Computed values

crystal  symmetry  theory  result
MgAg2Zn  I-4m2  DFT-r2SCAN  lightness (L*) 88; CIELAB a* (+ red, − green) 4; b* -4; CIELAB chroma C* 6
La3Pt2Ga4  No. 12  DFT-r2SCAN  lightness (L*) 77; CIELAB a* (+ red, − green) 3; b* 4; CIELAB chroma C* 5
Ta2CuSi  No. 38  DFT-r2SCAN  lightness (L*) 76; CIELAB a* (+ red, − green) 2; b* 5; CIELAB chroma C* 5
Sc6NiGe2  No. 189  DFT-r2SCAN  lightness (L*) 71; CIELAB a* (+ red, − green) -4; b* -4; CIELAB chroma C* 6
Sc5ZrIn4  No. 123  DFT-r2SCAN  lightness (L*) 75; CIELAB a* (+ red, − green) 1; b* -2; CIELAB chroma C* 2
TaRh2Cu  No. 225  DFT-r2SCAN  lightness (L*) 74; CIELAB a* (+ red, − green) -4; b* -8; CIELAB chroma C* 9
Ba2ZnIn  No. 123  DFT-r2SCAN  lightness (L*) 83; CIELAB a* (+ red, − green) -2; b* 2; CIELAB chroma C* 3
MgPtZn4  No. 191  DFT-r2SCAN  lightness (L*) 86; CIELAB a* (+ red, − green) 1; b* 3; CIELAB chroma C* 3
SrAg2GaGe  No. 107  DFT-r2SCAN  lightness (L*) 78; CIELAB a* (+ red, − green) -2; b* 8; CIELAB chroma C* 9
HfCuSn  No. 186  DFT-r2SCAN  lightness (L*) 74; CIELAB a* (+ red, − green) 3; b* -1; CIELAB chroma C* 4
W3Pt2N  No. 213  DFT-r2SCAN  lightness (L*) 81; CIELAB a* (+ red, − green) 1; b* 1; CIELAB chroma C* 2
TaNb2Ru5B2  No. 127  DFT-r2SCAN  lightness (L*) 80; CIELAB a* (+ red, − green) -1; b* 0.00; CIELAB chroma C* 1
La3Ni2As2N3  No. 139  DFT-r2SCAN  lightness (L*) 63; CIELAB a* (+ red, − green) -1; b* -2; CIELAB chroma C* 2
Rh6ZnAs4  No. 187  DFT-r2SCAN  lightness (L*) 75; CIELAB a* (+ red, − green) 2; b* -3; CIELAB chroma C* 4
LiMo6S8  R-3  DFT-r2SCAN  lightness (L*) 69; CIELAB a* (+ red, − green) 2; b* -3; CIELAB chroma C* 4
CoZnGa  No. 47  DFT-r2SCAN  lightness (L*) 75; CIELAB a* (+ red, − green) 0.00; b* 9; CIELAB chroma C* 9
Zr3Te  No. 123  DFT-r2SCAN  lightness (L*) 77; CIELAB a* (+ red, − green) -2; b* 7; CIELAB chroma C* 7
Fe3Sn2S2  R-3m  DFT-r2SCAN  lightness (L*) 76; CIELAB a* (+ red, − green) -1; b* 11; CIELAB chroma C* 11
Y3Mg3IrPdCu  No. 174  DFT-r2SCAN  lightness (L*) 81; CIELAB a* (+ red, − green) 1; b* 4
Zr4AgAuN2  No. 38  DFT-r2SCAN  lightness (L*) 79; CIELAB a* (+ red, − green) -1; b* 9; CIELAB chroma C* 9
La3NiSn  No. 194  DFT-r2SCAN  lightness (L*) 79; CIELAB a* (+ red, − green) 1; b* 7; CIELAB chroma C* 7
Sr2PdAlO6  No. 87  DFT-r2SCAN  lightness (L*) 56; CIELAB a* (+ red, − green) -4; b* -7; CIELAB chroma C* 8
LaScPt2Si2  P-3m1  DFT-r2SCAN  lightness (L*) 72; CIELAB a* (+ red, − green) -3; b* 2; CIELAB chroma C* 4
AgIn2Sn  No. 164  DFT-r2SCAN  lightness (L*) 92; CIELAB a* (+ red, − green) 0.00; b* 1; CIELAB chroma C* 1
La3Pd5Ge  No. 74  DFT-r2SCAN  lightness (L*) 75; CIELAB a* (+ red, − green) 1; b* 3; CIELAB chroma C* 3
Ag7Au4Sb  No. 12  DFT-r2SCAN  lightness (L*) 90; CIELAB a* (+ red, − green) -2; b* 10; CIELAB chroma C* 10
Hf3Pd2Si4  No. 12  DFT-r2SCAN  lightness (L*) 76; CIELAB a* (+ red, − green) 0.00; b* 3; CIELAB chroma C* 3
La2PtAl6Si4  No. 166  DFT-r2SCAN  lightness (L*) 74; CIELAB a* (+ red, − green) 5; b* 0.00; CIELAB chroma C* 5
Hf4CuIn  No. 123  DFT-r2SCAN  lightness (L*) 79; CIELAB a* (+ red, − green) -1; b* 1; CIELAB chroma C* 1
Sc2MgRh4Zn  No. 166  DFT-r2SCAN  lightness (L*) 76; CIELAB a* (+ red, − green) 1; b* 3; CIELAB chroma C* 3
Ir2MoIn  P4/mmm  DFT-r2SCAN  lightness (L*) 81; CIELAB a* (+ red, − green) -2; b* 6; CIELAB chroma C* 7
Zr2Ag2Al  No. 65  DFT-r2SCAN  lightness (L*) 79; CIELAB a* (+ red, − green) 0.00; b* -1; CIELAB chroma C* 1